Simulation summary

With r2SCAN+U, we obtain for Ba2FeSbO6 (Fm-3m) an absolute value of the spin moment μS at the Fe site (SOC included) of 4.02 μ_B.